{"compound": "zinc-blende CdTe", "space_group": "F4̄3m", "system": "chlorine–indium defect pair (ClTe–InCd)", "method": "HSE06", "association energy (Fermi energy at the valence band edge, > 0 is attractive) [eV]": -0.43, "association energy (Fermi energy at mid-gap, > 0 is attractive) [eV]": -0.43, "association energy (Fermi energy at the conduction band edge, > 0 is attractive) [eV]": 0.63, "association energy (neutral pair from neutral constituents, > 0 is attractive) [eV]": 0.63}